corundum-type V2O3 in R-3c, #167, (11-20)-plane biaxial strain: -1% / MACE-MPA-0 (machine-learned potential) / elastic strain energy 1.557 meV/atom / half-trace of the in-plane stress tensor (compression negative) -2.349 GPa
Zn3TeS2 in Cc, #9, S-site vacancy (V_S), 4a (0.4, 0.26, 0.64) / r2SCAN with HSE06 band edges / ε(2+/0) − E_v 1.20 eV / E_c − ε(2+/0) 1.38 eV / ε(0/2-) − E_v 1.95 eV / E_c − ε(0/2-) 0.63 eV
EuPd2Sb2 (europium palladium antimonide) in P4/nmm, #129, (100)-oriented surface, EuPd2Sb2 termination above EuPd2Sb2 / r2SCAN meta-GGA / displacement of surface europium atoms away from the middle of the slab -0.26 Å
glassy Zn0.74Hf0.15Sn0.11O1.26 / r2SCAN+rVV10 (remark: a learned potential made the glass) / dielectric constant (electronic part) 4.24 / static dielectric constant 15.4
intermetallic BaSrAuZn in Amm2, #38 / r2SCAN meta-GGA / E_form -0.5 eV atom⁻¹
CdInPS in R3m, #160, P antisite on the S site (P_S), defect formation energy minimized over growth conditions / r2SCAN+rVV10 with HSE06 band edges / formation energy (charge +1, Fermi level at VBM) 1.50 eV / formation energy (charge 0, Fermi level at VBM) 1.24 eV / formation energy (charge -1, Fermi level at VBM) 1.36 eV
C5H8N4O2 in Pca21, #29 / r2SCAN+rVV10 / m_e* along c 6.3 m0 / electron mass parallel to the a-axis 16 m0
intermetallic Mg3Sc3Zn2Al in P-62m, #189, lattice parameters set to Mg3Y3Zn2Al values / DFT-LDA / density of states within about 0.2 eV of the Fermi energy 0.648 states/eV per atom